Calculations on TlCdZrMg (No. 47) with r2SCAN yield a unit-cell volume of 86.12 Å³ and a number of atoms in the cell of 4.
Calculations on FeCo4CuS6 (No. 21) with r2SCAN yield a unit-cell volume (24 atoms) of 428.4 Å³ and a volume per atom of 17.85 Å³.
With r2SCAN, we obtain for AlRb3O3 (No. 12) a unit-cell volume of 544.3 Å³ and a number of formula units Z of 4.
With MS-PBEl, we obtain for ZnSnPbSe3 (No. 107) a unit-cell volume of 315.9 Å³ and a number of atoms in the cell of 12.
Calculations on CuZr5Ge3 (No. 193) with r2SCAN yield a unit-cell volume (Z = 2) of 335.9 Å³ and a volume per atom of 18.66 Å³.
Calculations on SnSi3 (Pmn21) with SevenNet-l3i5 (machine-learned potential) yield a unit-cell volume of 191.2 Å³ and a number of formula units Z of 2.
With PBE, we obtain for NiIr2CoSi4 (No. 6) a unit-cell volume of 107.3 Å³ and a number of formula units Z of 1.
With r2SCAN, we obtain for Ti2PtGa (P4/mmm) a unit-cell volume of 62.12 Å³ and a number of atoms in the cell of 4.
With HSE06, we obtain for Ti2GeO6 (No. 141) a unit-cell volume (Z = 4) of 397.4 Å³.
Calculations on ordered Cd0.5Zn0.5Se (No. 122) with PBE yield a unit-cell volume of 424.1 Å³, a number of atoms in the cell of 16 and a volume per atom of 26.50 Å³.
With r2SCAN, we obtain for Ni4ErGe (No. 65) a unit-cell volume (Z = 2) of 162.0 Å³.
With r2SCAN, we obtain for In2YN3 (No. 164) a unit-cell volume of 79.64 Å³ and a number of formula units Z of 1.
Calculations on PdSnSb (F-43m) with PBEsol yield a unit-cell volume (Z = 4) of 274.4 Å³ and a volume per atom of 22.87 Å³.
With r2SCAN+rVV10, we obtain for Zn2SbI (No. 122) a unit-cell volume of 485.3 Å³, a number of atoms in the cell of 16 and a volume per atom of 30.33 Å³.
Calculations on MgGeO2 (No. 107) with vdW-DF3-opt2 yield a unit-cell volume of 119.8 Å³ and a number of formula units Z of 2.
Calculations on Be2RbF5 (No. 157) with r2SCAN yield a unit-cell volume of 108.0 Å³, a number of formula units Z of 1 and a volume per atom of 13.50 Å³.
With MACE-MPA-0 (machine-learned potential), we obtain for Al3InPAs3 (No. 8) a unit-cell volume of 383.8 Å³, a number of formula units Z of 2 and a volume per atom of 23.99 Å³.
With r2SCAN+rVV10, we obtain for Y12Si5S28 (No. 1) a unit-cell volume of 939.2 Å³ and a number of formula units Z of 1.
With r2SCAN+rVV10, we obtain for YbRbBr3 (No. 62) a unit-cell volume (Z = 4) of 679.8 Å³.
With r2SCAN, we obtain for TiZr2GeO8 (No. 44) a unit-cell volume (Z = 2) of 273.3 Å³.
Calculations on AgPdNa2F6 (No. 225) with vdW-DF-cx yield a unit-cell volume (40 atoms) of 621.0 Å³.
With PET-OMAD-S (machine-learned potential), we obtain for PtGa3 (No. 223) a unit-cell volume (8 atoms) of 123.7 Å³.
Calculations on BaSn5 (P6/mmm) with r2SCAN yield a unit-cell volume (6 atoms) of 182.3 Å³ and a volume per atom of 30.38 Å³.
With r2SCAN, we obtain for Sr2Si5N8 (No. 31) a unit-cell volume of 363.9 Å³, a number of formula units Z of 2 and a volume per atom of 12.13 Å³.